DFT results

BaIrGa2 (R-3m)
functional: HSE12
theoretical bandgap energy: 0.00 eV